| Compound | Symmetry | Functional | Result |
|---|---|---|---|
| alpha-VO(SO4) | - | r2SCAN+U+rVV10 | hole mass (in the ab plane) 6.4 m_e; hole mass (along c) 16 m_e |
| Ca2CoHfO6 | P21/c | r2SCAN+U | largest spin moment within a sphere 1.00 μB; best other order less best altermagnet -1.3 meV per magnetic atom |